## TiTaN3 (R3c)
r2SCAN meta-GGA results
conventional cell volume (hexagonal axes): 330.3 Å³
number of formula units Z: 6